Calculated properties

At the r²SCAN+rVV10 level, Ti₂NpK₃Te₆ (C2/m, no. 12) shows a m_e* (DOS) of 1.1 mₑ, an effective density of states for electrons at T = 300 K of 2.7e+19 per cm³, a spacing of the two lowest conduction bands in the spin channel of the CBM of 0.14 eV, an energy distance to the bottom of the conduction band of opposite spin of 0.59 eV, a hole eff. mass of 1.3 mₑ and a hole DOS mass m_dh of 2.3 mₑ. According to MACE-MPA-0+D3(BJ) (machine-learned potential), Na3Li5S4 (Pm) has a θ_D from the mean sound velocity of 353.5 K. At the LDA level, carbon disulfide (Cmce, no. 64) (at 1 GPa) shows an average volume per atom of 20.0 Å³/atom. According to HSE06, Cs₄AtBr₃ (Cmmm, no. 65) has a calculated E_g^dir of 4.59 eV, a calculated E_g (with SOC) of 3.86 eV and a calculated lowest direct energy gap with spin–orbit effects of 3.86 eV. At the r2SCAN level, Co₄Ca₃Si₄ (I4̄3m, no. 217) shows an Im ε_inter at ħω = 0.5 eV of 51, an Im ε_inter at ħω = 0.75 eV of 15, an Im ε_inter at ħω = 1 eV of 36, an Im ε_inter at ħω = 1.25 eV of 19, an Im ε_inter at ħω = 1.5 eV of 12 and an Im ε_inter at ħω = 2 eV of 15. At the HISS level, Ga₂Re₂YC (P4/mmm, no. 123) (using the YMn₂Ga₂C cell parameters) shows a D(E) averaged from about 0.2 eV below to about 0.2 eV above E_F of 0.349 states/eV per atom. At the r2SCAN level, Cr₂Ce₂Si₂C (C2/m, no. 12) shows an electron occupation of the 5d subshell per cerium atom of 2.3, an electron occupation of the 4f subshell per cerium atom of 1.1, a centroid of the occupied Ce 4f PDOS (E_F = 0) of -0.46 eV, an electron occupation of the 3d subshell per chromium atom of 4.9, a centroid of the occupied Cr 3d PDOS (E_F = 0) of -2.17 eV and an electron occupation of the 3p subshell per silicon atom of 2.9. According to r2SCAN, Ba₅SiO₄Cl₆ (C2/c, no. 15) has an average atomic basin volume of barium from Bader analysis of 26.0 Å3, an average atomic basin volume of silicon from Bader analysis of 2.9 Å3, an average atomic basin volume of oxygen from Bader analysis of 17.4 Å3 and an average atomic basin volume of chlorine from Bader analysis of 32.7 Å3. According to HSE06, PbGe (Cm, no. 8) has a D(E) averaged from about 0.2 eV below to about 0.2 eV above E_F of 0.217 states/eV per atom. At the HSE06 level, Sn₃Ba₂O₈ (C2/m, no. 12) (-1.5% isotropic strain within the (001) plane) shows a first-shell Sn bond distance (max.) of 2.178 Å and a strain perpendicular to the (001) plane of 1.520 %. At the r2SCAN level, Y₃La₄CaS₈ (R3̄m, no. 166) shows an Im ε_inter at ħω = 3 eV of 1.4 and an Im ε_inter at ħω = 5 eV of 4.1. At the r²SCAN+rVV10 level, C₈H₁₂BGaIN₄S₂ (C2/m, no. 12) shows a m_e* (DOS) of 1.0 mₑ, an effective density of states for electrons at T = 300 K of 2.6e+19 per cm³, a splitting between the lowest and second-lowest conduction bands of 0.89 eV, a hole eff. mass of 7.3 mₑ, a hole DOS mass m_dh of 7.8 mₑ and a 300 K effective density of valence-band states N_V of 5.4e+20 per cm³. According to r2SCAN, PtCu9Au2 (P4/mmm) has a reflectivity for light of wavelength 450 nm of 57 %, a reflectivity for light of wavelength 550 nm of 65 %, a reflectivity for light of wavelength 633 nm of 70 % and a reflectivity for light of wavelength 650 nm of 70 %. At the r2SCAN level, aluminum monoxycarbide (R3̄m, no. 166) (T/K = 600) shows a lattice thermal conductivity κ_L in the a direction of 7.0 W/(m·K), a lattice thermal conductivity along the b axis of 7.0 W/(m·K) and a c-axis lattice thermal conductivity of 8.5 W/(m·K). At the r2SCAN level, BiIn2MoO8 (Cmmm) shows a visible light transmittance of a 10 nm film of 79 %, a bandwidth of hyperbolic dispersion of 0.99 eV and a mean imaginary part of the interband dielectric function from 800 to 2500 nm of 0.08. According to HSE06, RuMoV₂N₂ (C2, no. 5) has a D(E) averaged from about 0.4 eV below to about 0.4 eV above E_F of 0.361 states/eV per atom. At the r2SCAN level, a (110)-oriented surface of weberite-type NbGd₃O₇ (Cmcm, no. 63) (outermost layer a half layer of O, subsurface 2 O and Gd and, on the other side, outermost layer a half layer of O, subsurface 3 O) shows an average surface energy of the two slab faces of 1.02 J/m2, a height of occupied surface states above the valence-band maximum (VBM) of 0.40 eV and an average of the principal surface stresses (mean of both faces, tension positive) of 1.7 N/m. At the r2SCAN level, Ga₅CuSc₆ (Cmmm, no. 65) shows a single-crystal elastic constant C44 of 75.9 GPa, a single-crystal elastic constant C55 of 77.5 GPa and a single-crystal elastic constant C66 of 15.6 GPa. At the HSE06 level, the Al-vacancy pair (Al_Si–V_Si) in 4H-silicon carbide (remark: Al_Si–v_Si can rearrange into a lower defect) shows a triple acceptor level (3-/2-) above E_v of 2.70 eV and a triple acceptor level (3-/2-) below E_c of 0.44 eV. At the r²SCAN+rVV10 level, C₁₆H₁₆N₂O₂ (P1̄, no. 2) shows an electron occupation of the 2p subshell per nitrogen atom of 3.4 and an occupied N 2p band centre relative to the VBM of -4.00 eV. According to r2SCAN, a hole trapped by its own lattice distortion in BiGaPt₂Zr₂ (I4̄2d, no. 122) (remark: no self-trapped carrier was found) has a polaron self-trapping energy of 0.00 eV. At the r²SCAN+U+rVV10 and HSE06 level, MnC4H4O4·4H2O (P-1) shows a static dielectric constant of 4.8. At the HSE06+BSE level, InLuB₂O₆ (R3̄, no. 148) (remark: doubtful) shows an E_b^exc of the direct-exciton ground state of 0.698 eV and a BSE refractive index at 589 nm of 1.923. According to r2SCAN, Be₂MgO₃ (Cmc2₁, no. 36) (temperature: 300) has a largest eigenvalue of κ_lat (r2SCAN, phonon BTE, T = 300 K) of 39.46 W/(m·K), a r2SCAN-BTE orientationally averaged lattice thermal conductivity at 300 K in the isotopically pure limit of 34.22 W/(m·K), a 4ph scattering rate Γ_4ph normalised by the total rate for heat-carrying modes at 300 K (BTE with r2SCAN force constants) of 5.4 %, a MFP below which phonons contribute 50% of κ_lat at 300 K (r²SCAN, BTE) of 127.3 nm, a lattice thermal conductivity κ_a at 300 K from r2SCAN BTE calculations of 27.75 W/(m·K) and a b-axis lattice thermal conductivity at 300 K from the Boltzmann transport equation with r2SCAN of 32.81 W/(m·K).